{"formula": "trigonal Al2In4P3Sb3", "sg": "P3m1", "case": "under uniaxial strain of -0.8% in the [11-20] direction", "xc": "r2SCAN meta-GGA", "strain energy [meV per atom]": 0.324, "uniaxial stress (+ tensile, − compressive) [GPa]": -0.560}
{"formula": "triclinic palladium cobalt nickel antimonide (Pd2CoNiSb8)", "sg": "P-1", "case": "under biaxial strain of +1.5% in the (001) plane", "xc": "SevenNet-0 (machine-learned potential)", "strain energy [meV per atom]": 2.498, "average in-plane normal stress (+ tensile, − compressive) [GPa]": 1.215}
{"formula": "triclinic TeS", "sg": "P1", "case": "under biaxial strain of -3% in the (001) plane", "xc": "PET-OMat-S+D3(BJ) (machine-learned potential)", "strain energy [meV per atom]": 4.632, "average in-plane normal stress (+ tensile, − compressive) [GPa]": -1.002}
{"formula": "hexagonal GeO2", "case": "+1.6% strain along [1-100], no Poisson relaxation", "xc": "MACE-MPA-0+D3(BJ) (machine-learned potential)", "strain energy [meV per atom]": 0.743, "uniaxial stress (+ tensile, − compressive) [GPa]": 1.055}
{"formula": "orthorhombic BrI", "sg": "Cmcm", "case": "under biaxial strain of -3% in the (001) plane", "xc": "r²SCAN+D3(BJ)", "strain energy [meV per atom]": 2.537, "average in-plane normal stress (+ tensile, − compressive) [GPa]": -0.360}
{"formula": "cadmoselite (CdSe)", "case": "[1-100], [0001] shear strain component = +3.38%", "xc": "PET-MAD-S 1.6 (machine-learned potential)", "strain energy [meV per atom]": 1.341, "shearing stress (τ) [GPa]": 0.409}
{"formula": "NiAs-type BaO", "sg": "P63/mmc", "case": "-2.4% biaxial strain in the (11-20) plane, other dimensions held", "xc": "r²SCAN+rVV10", "strain energy [meV per atom]": 15.20, "average in-plane normal stress (+ tensile, − compressive) [GPa]": -4.912}
{"formula": "AlIn3P3Sb", "sg": "Pm", "case": "+2.4% uniaxial strain along [100]", "xc": "PET-MAD-S 1.6 (machine-learned potential)", "strain energy [meV per atom]": 2.612, "uniaxial stress (+ tensile, − compressive) [GPa]": 1.358}
{"formula": "orthorhombic magnesium cadmium telluride (MgCd2Te3)", "sg": "Cmc21", "case": "under uniaxial strain of -0.75% in the [001] direction", "xc": "TM", "strain energy [meV per atom]": 0.326, "uniaxial stress (+ tensile, − compressive) [GPa]": -0.353}
{"formula": "monoclinic AuCuTlRbI4", "sg": "C2", "case": "under uniaxial strain of +0.5% in the [100] direction", "xc": "rev-vdW-DF2", "strain energy [meV per atom]": 0.067, "uniaxial stress (+ tensile, − compressive) [GPa]": 0.128}
{"formula": "tetragonal calcium tin sulfide (CaSn2S3)", "sg": "I4/mmm", "case": "under uniaxial strain of +0.5% in the [100] direction", "xc": "PET-OMAD-S (machine-learned potential)", "strain energy [meV per atom]": 0.112, "uniaxial stress (+ tensile, − compressive) [GPa]": 0.296}
{"formula": "Ta11W", "sg": "Cmmm", "case": "+4.5% biaxial strain in the (001) plane", "xc": "PET-OMAD-S (machine-learned potential)", "strain energy [meV per atom]": 31.51, "average in-plane normal stress (+ tensile, − compressive) [GPa]": 7.356}
{"formula": "orthorhombic strontium zinc oxide (SrZn2O3)", "sg": "Immm", "case": "under biaxial strain of -1.5% in the (001) plane", "xc": "vdW-DF2", "strain energy [meV per atom]": 4.476, "average in-plane normal stress (+ tensile, − compressive) [GPa]": -3.026}
{"formula": "tetragonal intermetallic Cr3Rh4", "sg": "I4/mmm", "case": "under biaxial strain of -3% in the (001) plane", "xc": "PET-OMat-S (machine-learned potential)", "strain energy [meV per atom]": 28.08, "average in-plane normal stress (+ tensile, − compressive) [GPa]": -12.31}
{"formula": "cubic cesium sodium iridium chloride (Cs2NaIrCl6)", "sg": "Fm-3m", "case": "under uniaxial strain of +1.6% in the [110] direction", "xc": "r2SCAN meta-GGA", "strain energy [meV per atom]": 0.731, "uniaxial stress (+ tensile, − compressive) [GPa]": 0.525}
{"formula": "trigonal hafnium tin sulfide (Hf2Sn3S10)", "sg": "P-3m1", "case": "[11-20], [0001] shear strain component = +1.8%", "xc": "r²SCAN+D3(BJ)", "strain energy [meV per atom]": 0.213, "shearing stress (τ) [GPa]": 0.166}
{"formula": "cubic mercury telluride (HgTe)", "sg": "F-43m", "case": "under uniaxial strain of +1% in the [111] direction", "xc": "Stillinger-Weber (force field)", "strain energy [meV per atom]": 0.486, "uniaxial stress (+ tensile, − compressive) [GPa]": 0.465}
{"formula": "ilmenite-type SnCaO3", "case": "[0001], [1-100] shear strain component = +1.5%", "xc": "DFT (PBEsol)", "strain energy [meV per atom]": 0.539, "shearing stress (τ) [GPa]": 0.838}
{"formula": "2H-Ag", "case": "[11-20], [0001] shear strain component = +0.75%", "xc": "EAM (force field)", "strain energy [meV per atom]": 0.094, "shearing stress (τ) [GPa]": 0.221}